Computed values

Crystal & Space group & Case & Theory & Remark & Result \\
\hline
Sc2Se3 & C2/m & - & r2SCAN shifted to the HSE06 gap & - & calculated blueshift of the absorption onset from the bandgap 0.97 eV; direct optical absorption onset E$_{onset}$ at 10 μm⁻¹ 2.63 eV; direct-transition absorption coefficient α(589 nm) 0.00 per μm; ideal PCE at 0.5 μm absorber thickness (direct transitions only) 8.8 % \\
Mg3RhPd2In3 & P-62m & - & DFT (r2SCAN) & - & n(Rh 4d) per atom summed over filled states 8.6; normalized first moment of the occupied Rh 4d projected density of states about E$_{F}$ -2.32 eV; n(Pd 4d) per atom summed over filled states 9.5; normalized first moment of the occupied Pd 4d projected density of states about E$_{F}$ -3.01 eV; n(In 5s) per atom summed over filled states 1.3; normalized first moment of the occupied In 5s projected density of states about E$_{F}$ -5.88 eV \\
FeCo$_{7}$Ir$_{2}$ & P-1 & - & DFT (r2SCAN) & - & iron electric field gradient (V$_{zz}$) -2.57 ×10²¹ V/m²; EFG asymmetry parameter η at the Fe site 0.52 \\
Sr$_{3}$Au$_{2}$ & R-3 & - & DFT (r2SCAN) & - & lattice vibrational free energy at 50 K 12 meV/atom; lattice vibrational free energy at 100 K 1 meV/atom; lattice vibrational free energy at 200 K -35 meV/atom; lattice vibrational free energy at 298 K -84 meV/atom; lattice vibrational free energy at 600 K -278 meV/atom; lattice vibrational free energy at 1000 K -596 meV/atom \\
InTeSe$_{3}$ & P2$_{1}$/m & - & r2SCAN+rVV10 & has imaginary modes; may be too low, without LO-TO splitting & highest lattice vibrational frequency 216 cm-1 \\
CsLiTe (100) & P4/nmm & - & r2SCAN+rVV10 & - & depth of the valence band maximum below the vacuum level in semilocal DFT 3.95 eV; surface semi-local DFT electron affinity (EA) 1.40 eV \\
hexagonal C (0001)/CuRhO$_{2}$ (01-12) interface & - & - & r2SCAN+rVV10 with HSE06 band edges & this method failed a lab check: a barrier's change between two metals on one substrate & Schottky barrier height for electrons 1.17 eV; Schottky barrier height for holes 1.12 eV \\
ZnPSe$_{3}$ & R-3 & - & r2SCAN+rVV10 & - & m$_{h}$* (harmonic average over directions) 0.626 m₀ \\
MgRh2IrO6 & R3 & - & DFT (r2SCAN) & - & E above hull 65 meV/atom; atomization energy per atom 4.95 eV/atom; density 8.17 g/cm3; formation energy with SOC -1.283 eV/atom; spin-orbit-corrected cohesive energy E$_{coh}$ 4.85 eV/atom \\
PbSn$_{2}$PoTe$_{2}$ (100) & Pnma & - & r2SCAN+rVV10 & - & surface ionization potential (IP) 4.3 eV \\
ordered BeSiAs$_{1.5}$P$_{0.5}$ & C2 & $\mathrm{C_{P}}$ & r2SCAN with HSE06 band edges & - & transition level ε(-/0) measured from the VBM 0.05 eV; transition level ε(-/0) measured down from the CBM 1.56 eV \\
NaSrAs & P-62m & - & r2SCAN+rVV10 & - & maximum directional lattice thermal conductivity at 300 K from the Boltzmann transport equation with r2SCAN 3.34 W/m·K \\
Cs$_{2}$GeCl$_{4}$ & Cmcm & - & r2SCAN+rVV10 & - & maximum zone-center phonon frequency without the nonanalytic correction 215 cm-1; dominant Raman peak position (120–400 cm⁻¹ window) 169 cm-1; Raman efficiency of the most intense line between 120 and 400 cm⁻¹ 4819.2 10⁻⁹ per cm and steradian; peak area of the strongest Raman mode in the 120–400 cm⁻¹ region normalized to the area of the entire spectrum 42 %; total Raman scattering efficiency in the 120–400 cm⁻¹ range (excluding LO modes) 10675.4 10⁻⁹ per cm and steradian \\
RbMgTlF$_{4}$ & I4mm & +2.4% biaxial strain in the (001) plane & PET-OMat-S (machine-learned potential) & - & mean atomic volume 18 Å3/atom \\
LiCa$_{3}$OsO$_{6}$ & R-3c & - & vdW-DF3-opt2 & - & E$_{form}$ -2.5 eV/atom \\
YAuSi$_{2}$ & P2$_{1}$/m & - & DFT (r2SCAN) & - & CIE 1976 lightness 79; CIELAB a* 1; b* 2; C* value in CIELAB color space 2 \\